[r2SCAN] simple cubic Si, +1.5% (001) biaxial strain (remark: doubtful: the k-mesh, or the interpolation on it, may be too coarse): strain energy = 6.454 meV per atom, mean in-plane stress σ∥ (positive = tensile) = 3.786 GPa
[r2SCAN] NaLi2CoH6 [P-3m1]: hull distance = 34 meV per atom, cohesive energy (E_coh) = 2.63 eV per atom, ρ = 1.63 g/cc
[r²SCAN+D3(BJ)] C18H12N2Se2 [P-1] (remark: doubtful: it relaxed to a cell whose proportions differ from the given one's by over 8%): lowest q = 0 optical phonon frequency ν_opt (minus sign if imaginary) = 44.14 cm⁻¹
[r2SCAN] hafnium cobalt germanide (HfCoGe2) [P4/nmm]: lattice parameter along the a axis = 3.773 Å, lattice constant c = 8.773 Å, ρ = 10.18 g/cc, ⟨dNN⟩ = 2.536 Å